{"formula": "C10H4ClNO2S2", "sg": "Pnma, orthorhombic", "xc": "r2SCAN+rVV10", "electron band mass [m0]": 2.10}
{"formula": "C6Al2Cl10N2S4", "sg": "P-1, triclinic", "xc": "DFT (LDA)", "remark": "doubtful", "electron band mass [m0]": 1.81}
{"formula": "ordered Sn1.5Ge1.5Cl8", "sg": "P1, triclinic", "case": "uniaxial strain ∥ [100]: +4.5%", "xc": "r2SCAN+rVV10", "electron band mass [m0]": 1.33}
{"formula": "GaAlS3", "sg": "Cmc21", "xc": "SCAN+rVV10", "electron band mass [m0]": 0.45}
{"formula": "Mn8O13F3", "sg": "Pm, monoclinic", "xc": "r2SCAN+U", "electron band mass [m0]": 3.40}
{"formula": "VAgRb2S4", "sg": "Fddd, orthorhombic", "xc": "r2SCAN+rVV10", "electron band mass [m0]": 5.20}
{"formula": "ordered Sn1.5Ge1.5N4", "sg": "R-3m, rhombohedral", "xc": "DFT-r2SCAN", "electron band mass [m0]": 0.14}
{"formula": "V9O22", "sg": "P21", "xc": "r2SCAN+U", "electron band mass [m0]": 29.00}
{"formula": "CuRbF6", "sg": "R-3m, rhombohedral", "xc": "DFT-r2SCAN", "remark": "doubtful", "electron band mass [m0]": 2.95}
{"formula": "Ag2RaGeSe4", "sg": "I222, orthorhombic", "xc": "r2SCAN+rVV10", "electron band mass [m0]": 0.42}
{"formula": "Tl3LiTe2Se6", "sg": "C2/m, monoclinic", "xc": "r2SCAN+rVV10", "electron band mass [m0]": 0.15}
{"formula": "ordered Mg0.5Zn0.5Se", "sg": "Pmn21, orthorhombic", "xc": "r2SCAN+rVV10", "electron band mass [m0]": 0.18}